DFT (r2SCAN) predicts that NbTi$_2$N$_3$ (space group Cmmm) has a calculated bandgap energy of 0.00 eV. SevenNet-0 (machine-learned potential) predicts that WHfN (space group P3m1) has a heat of formation of -0.76 eV per atom. In experiments on GeO2 (rutile structure, P42/mnm) at ambient pressure, the shear modulus is 150.8 GPa (298 K, isotropic average), the C11 is 337.2 GPa (298 K) and the C12 is 188.2 GPa (298 K). In experiments on GeO2 (tetragonal, P42/mnm) at ambient pressure, the Young's modulus is 378 GPa (isotropic average). DFT (PBEsol) predicts that argutite (germanium dioxide) (pressurized to 3 GPa) has a harmonic mean of the directional hole effective masses of 1.251 m0, a modulus of rigidity (Hill average) of 133.1 GPa, a modulus of elasticity (Hill average) of 338.2 GPa, a c$_{11}$ of 305.5 GPa and a c$_{12}$ of 195.8 GPa. DFT (r2SCAN) gives marcasite-type ruthenium diphosphide (space group Pnnm) a rigidity modulus of 152.5 GPa and a Young's modulus of elasticity of 365 GPa. PBE+D3(BJ) gives an isolated sheet of antimony trisulfide (space group Pnma) (N = 3 layers) a cleavage energy E$_{cl}$ of 0.58 J m⁻². DFT (r2SCAN) predicts that Cr2SiB2 (space group P63/mmc) has a magnetization M of 0.00 μB/atom. DFT (r2SCAN) predicts that In$_3$SiTe$_2$ (space group P-3m1) has a calculated bandgap energy of 0.00 eV. DFT (PBEsol) gives Cd4Se3S (space group Cm) a D$_{calc}$ of 5.452 g cm⁻³, an average nearest-neighbour interatomic distance of 2.584 Å, a unit-cell edge length a of 15.74 Å, a b-axis length of 4.264 Å, a lattice parameter c of 7.381 Å and a ∠(a, c) of the conventional cell of 117.9 °.